| Crystal | Symmetry | Theory | Remark | Result |
|---|---|---|---|---|
| HfCoSi | F-43m | r²SCAN | another spin order may be lower | total magnetic moment 1.00 μB/formula unit |
| D03-ordered Fe3Co | - | r²SCAN | - | total spin moment 9.79 μB per formula unit |